We ran PBEsol on aluminum substituting for tin (Al_Sn) (site 2 of 3) in Ir5Sn7 [I4mm, no. 107] (1 out of 21) and found that its substitution energy is -0.42 eV.

We ran r2SCAN on P substituting for Te (site 6 of 8) in Cd3Hg5Te8 [Cm] (1 in 16) and found that its substitution energy is 1.22 eV.

We ran PBEsol on lead substituting for manganese (Pb_Mn) (site 2 of 2) in CrMn3S6 [R-3, no. 148] (1 out of 9) and found that its substitution energy is 3.09 eV.

When Pt substituting for Mg (3-fold site) in Mg3BN3 [P63/mmc] (1 in 24) is calculated with MACE-MPA-0 (machine-learned potential), the substitution energy is 3.09 eV.

When bromine substituting for selenium (Br_Se) (site 2 of 4) in HfSnS2Se2 [P3m1, no. 156] (1 out of 16) is calculated with r2SCAN+D3(BJ)-ATM, the substitution energy is -0.33 eV.

When selenium substituting for arsenic (Se_As) in B3As2Sb [I-4m2, no. 119] (1 out of 10) is calculated with PBEsol (remark: doubtful), the substitution energy is 1.58 eV.

We ran PBEsol on selenium substituting for phosphorus (Se_P) (site 4 of 5) in ordered NbAs0.125P0.875 [Amm2, no. 38] (1 out of 14) and found that its substitution energy is 0.56 eV.

When Se substituting for As (site 3 of 3) in Al7N2As5 [Cm] (1 in 10) is calculated with HSE06 (remark: doubtful: it includes the strain energy of another functional's geometry), the substitution energy is -0.19 eV.